Formula; Symmetry; Method; Mean formation energy of a set of vacancies [eV]
cubic ThBi; Pm-3m; r2SCAN+rVV10; 1.41